Q: What does r2SCAN give for ordered Mg0.5Zn0.5F2 (Pnc2)?
A: The field gradient Vzz (Mg) is -0.22 ×10²¹ V/m², the field gradient's asymmetry (Mg) is 0.71, the quadrupole coupling size (Mg) is 1.08 MHz, the highest NQR line (Mg) is 0.300 MHz, the field gradient Vzz (Zn) is -1.34 ×10²¹ V/m² and the field gradient's asymmetry (Zn) is 0.23.

Q: What does r2SCAN give for Mg13Ag2 (P-1)?
A: The field gradient Vzz (Ag) is 1.10 ×10²¹ V/m² and the field gradient's asymmetry (Ag) is 0.43.